Compound & Space group & Theory & Total magnetic moment per formula unit [μB] \\
\hline
TlCdI3 & Pnma & PBE & 0.00 \\